DFT results

orthorhombic Li3Zr2TiRh3Sn2Ge [Imm2, No. 44] by MPB, on r2SCAN+rVV10 with the gap of HSE06 → least pitch of two waveguides at 1550 nm 767 nm